crystal, symmetry, method, remark, result
Al2WMo, "P4mm, No. 99", HSE06, -, unit cell volume (4 atoms) 60.85 Å³; volume per atom 15.21 Å³
MgGa3, "Pm-3m, No. 221", PBE, -, unit cell volume (Z = 1) 75.04 Å³
Ag2GeO3, "Cmc21, No. 36", PBE, -, unit cell volume 361.8 Å³; number of atoms in the cell 24
Na2CuSbS4, "I-42m, No. 121", r²SCAN, -, unit cell volume 388.3 Å³; number of formula units Z 2; volume per atom 24.27 Å³
Sc4BiSb3, "Cmmm, No. 65", r²SCAN, -, unit cell volume (16 atoms) 413.7 Å³
Zn2In, "Cmcm, No. 63", HSE06, -, unit cell volume (Z = 4) 225.4 Å³; volume per atom 18.78 Å³
TaNb3, "Fm-3m, No. 225", PET-MAD-S 1.6 (machine-learned potential), -, unit cell volume 291.6 Å³; number of formula units Z 4; volume per atom 18.22 Å³
Cs5CuBi2, "R-3m, No. 166", HSE06, -, unit cell volume (hexagonal axes) 1146 Å³; number of atoms in the cell 24
Ba2SiO4, "I4/mmm, No. 139", PBEsol, -, unit cell volume 191.8 Å³; number of atoms in the cell 14
B19 TiAu, "Pmma, No. 51", r²SCAN, -, unit cell volume 67.63 Å³; number of formula units Z 2
rocksalt VN, "Fm-3m, No. 225", PBEsol, -, unit cell volume 68.43 Å³; number of atoms in the cell 8
Cd2Co(BF4)2F6, "P-3, No. 147", r2SCAN+rVV10, -, unit cell volume (Z = 1) 224.8 Å³
Hf2PtNiGe2, P-4m2, SevenNet-l3i5+D3(BJ) (machine-learned potential), -, unit cell volume (Z = 1) 106.6 Å³
Al2SnSe, "I-42d, No. 122", r²SCAN, -, unit cell volume (16 atoms) 430.6 Å³
BiSb3Se2Te4, "Imm2, No. 44", PET-MAD-S 1.6 (machine-learned potential), -, unit cell volume 615.0 Å³; number of atoms in the cell 20
ZrAgZn2, "Fm-3m, No. 225", r2SCAN+SOC, -, unit cell volume 265.3 Å³; number of formula units Z 4
BaCaMgAs2, "Cmc21, No. 36", r2SCAN+rVV10, -, unit cell volume (20 atoms) 559.0 Å³; volume per atom 27.95 Å³
InGa3AsSb3, "R3m, No. 160", HSE06, -, "unit cell volume (hexagonal axes, 24 atoms) 694.3 Å³"
Ni6BiSb, "Cmmm, No. 65", PBEsol, -, unit cell volume (Z = 2) 206.4 Å³; volume per atom 12.90 Å³
ZrP, P63/mmc, PBEsol, -, unit cell volume (4 atoms) 74.21 Å³; volume per atom 18.55 Å³
K2MnI6, "Fm-3m, No. 225", r²SCAN, -, unit cell volume (Z = 4) 1416 Å³
Ba2N2H, "C2/c, No. 15", vdW-DF2, -, unit cell volume (Z = 4) 447.2 Å³; volume per atom 22.36 Å³
AlB7N8, Amm2, GFN1-xTB (tight binding), doubtful: it relaxed to a cell whose proportions differ from the given one's by over 8%, unit cell volume 341.8 Å³; number of atoms in the cell 32
La2PtCu3Ga4, P-4m2, r²SCAN, -, unit cell volume 186.0 Å³; number of atoms in the cell 10